DFT results

HfCu2Zn (Fm-3m) | DFT (r2SCAN) | D_calc: 10.76 g/cm³ | E_coh per atom: 4.12 eV per atom | N(EF): 0.31 per eV per atom
FeGe₂S₅ (C222₁) | DFT (r2SCAN) | formation energy from the elements: -0.41 eV per atom